DFT results

Formula & Symmetry & System & Theory & PM-state E$_{gap}$ (DMFT) [eV] & DMFT mass renormalization & Coefficient of the T-linear electronic heat capacity per formula unit in DMFT [mJ/(mol K²)] & Largest screened local moment along one axis from paramagnetic DMFT [Bohr magnetons] & Largest DMFT instantaneous on-site magnetic moment (z component) [Bohr magnetons] \\
\hline
Heusler Pd$_2$TiSn & Fm$\bar{3}$m, #225 & double counting: fixed, bands: r2scan, kelvin: 600 & r²SCAN+DMFT at 600 K with a fixed double counting, paramagnetic & 0.0 & 1.22 & 5.7 & 0.21 & 1.59 \\
NbSi$_2$N$_4$ & P6$_3$/mmc, #194 & double counting: following, bands: pbesol, kelvin: 600 & PBEsol+DMFT at 600 K, paramagnetic & 0.0 & 1.30 & 8.4 & 0.30 & 1.58 \\